1. IrMo in P6̄m2: LDA unit cell volume 28.82 Å³, number of formula units Z 1, volume per atom 14.41 Å³
2. NiInGe in F-43m: r2SCAN unit cell volume (12 atoms) 208.4 Å³
3. SrMnNi2Au2 in Pnma: PBE unit cell volume 457.7 Å³, number of formula units Z 4
4. Np₄EuN₅ in R3̄m: r2SCAN unit cell volume (hexagonal axes) 463.5 Å³, number of formula units Z 3
5. Ni₂RbS₃ in R3̄m: r2SCAN unit cell volume (hexagonal axes) 767.9 Å³, number of formula units Z 6
6. In₈Cd₁₅Cu₈BPS₃₁ in P1: r²SCANh unit cell volume (64 atoms) 1450 Å³, volume per atom 22.65 Å³
7. SrAu2Ga2 in P4/nmm: r2SCAN unit cell volume 213.7 Å³, number of atoms in the cell 10
8. TcCoCl₆ in R3: r²SCAN+U+rVV10 unit cell volume (hexagonal axes, Z = 3) 553.4 Å³
9. OsPTe in P2₁/c: r²SCAN+rVV10 unit cell volume 224.0 Å³, number of atoms in the cell 12
10. Ni₇Mo in Fm3̄m: LDA (remark: doubtful) unit cell volume (Z = 4) 340.4 Å³
11. B₄PAs₂Sb in R3m: GFN1-xTB (tight binding) unit cell volume (hexagonal axes) 326.4 Å³, number of atoms in the cell 24
12. SrTiIrAl in F-43m: B1WC unit cell volume (Z = 4) 281.7 Å³, volume per atom 17.60 Å³
13. MgCu2Zn9 in P6/mmm: r2SCAN unit cell volume 171.6 Å³, number of formula units Z 1, volume per atom 14.30 Å³
14. Sn₄SiC₃ in P3m1: MACE-MPA-0 (machine-learned potential) unit cell volume (Z = 1) 144.5 Å³
15. SnSi₂CGe₂ in Imm2: PET-MAD-S 1.6 (machine-learned potential) unit cell volume (12 atoms) 228.1 Å³
16. Zn₄RuSc₂ in P4/nmm: r2SCAN unit cell volume (Z = 2) 223.7 Å³